Computed values

formula  space group  system  method  remark  result
TmAlGe  Cmcm  -  DFT (r2SCAN)  -  reflectance (450 nm) 54 %; reflectance (550 nm) 52 %; reflectance (633 nm) 56 %; reflectance (650 nm) 56 %
Zr<sub>4</sub>In<sub>3</sub>  P6/mmm  -  DFT (r2SCAN)  -  volume 22.2 Å³/atom
AgCuZrTe<sub>3</sub>  C2/m  valence-band holes  HSE06 with spin–orbit coupling  -  highest power factor over relaxation time (300 K) 3.5 ×10¹⁰ W/(m K² s); highest power factor over relaxation time (600 K) 12 ×10¹⁰ W/(m K² s); highest power factor over relaxation time (900 K) 24 ×10¹⁰ W/(m K² s)
HgMoS<sub>2</sub>  R3m  -  r2SCAN+rVV10  -  formation energy -0.72 eV/atom
MgCu2WN4  I-42m  -3% uniaxial strain along [100]  PET-MAD-S 1.6 (machine-learned potential)  -  energy relative to the unstrained cell 2.793 meV/atom; uniaxial stress, positive in tension -2.531 GPa
Cmc21 Si2N2O(110) on P-31m BaSb2O6(10-11)  -  -  r2SCAN+rVV10  -  work of separation 1.71 J/m²; shortest distance across 1.70 Å; interface dipole 1.38 eV
C<sub>11</sub>H<sub>16</sub>Cl<sub>2</sub>N<sub>2</sub>O<sub>2</sub>Zn  P-1  -  r2SCAN+rVV10  -  distance to the next valence band 0.04 eV
Hf<sub>2</sub>FePt<sub>9</sub>  P4/mmm  -  DFT (r2SCAN)  -  field gradient Vzz (Fe) 0.82 ×10²¹ V/m²; field gradient's asymmetry (Fe) 0.98
Sr5Bi2Te2  P21  -  r2SCAN+rVV10  -  bulk modulus 33 GPa
LaIr<sub>3</sub>Al<sub>2</sub>  P6/mmm  -  DFT (r2SCAN)  -  electrons per atom (filled shells, La 5d) 2.1; band centre from the Fermi level (filled shells, La 5d) -2.70 eV; electrons per atom (filled shells, La 4f) 0.2; band centre from the Fermi level (filled shells, La 4f) -1.94 eV; electrons per atom (filled shells, Ir 5d) 8.1; band centre from the Fermi level (filled shells, Ir 5d) -2.70 eV
LaPtGe  Imm2  -  DFT (r2SCAN)  -  states at the Fermi level per eV per atom of its element (La 5d) 0.55; states at the Fermi level per eV per atom of its element (La 4f) 0.071; states at the Fermi level per eV per atom of its element (Pt 5d) 0.11; states at the Fermi level per eV per atom of its element (Ge 4s) 0.027; states at the Fermi level per eV per atom of its element (Ge 4p) 0.22
GeAsS  Pnna  -  r2SCAN+rVV10  -  calculated layer band gap 2.61 eV; calculated layer least direct gap 2.63 eV
Mn<sub>2</sub>Pt<sub>5</sub>Sn  Pbam  -  DFT (r2SCAN)  -  mean Bader basin volume (Mn) 10.1 Å³; mean Bader basin volume (Pt) 18.2 Å³; mean Bader basin volume (Sn) 14.4 Å³
NbAlCo  P6<sub>3</sub>/mmc  -  hybrid DFT (HSE06)  doubtful: a missing or small moment may come from starting with too little spin, or none  formation energy -0.15 eV/atom
BaCa<sub>2</sub>As<sub>2</sub>O<sub>8</sub>  R-3  neutral Ca vacancy (VCa), 26-atom cell  DFT (r2SCAN)  -  net spin moment of the cell 1.999 μB; largest spin moment on one atom 0.304 μB
La<sub>2</sub>MgP<sub>2</sub>  P4/mbm  -  DFT (r2SCAN)  -  elastic constant (C11) 111 GPa; elastic constant (C12) 37.9 GPa; elastic constant (C13) 48.2 GPa; elastic constant (C33) 148 GPa; elastic constant (C44) 51.6 GPa; elastic constant (C66) 43.6 GPa